Crystal & Space group & Functional & Lowest zone-center optical phonon frequency (negative if imaginary) [cm^-1] \\
\hline
Ba$_{2}$TcH$_{7}$ & Cm, no. 8 & PET-OMat-S+D3(BJ) (machine-learned potential) & 62.27 \\
Zn$_{6}$HfO$_{8}$ & Fm$\bar{3}$m, no. 225 & optPBE-vdW & 31.27 \\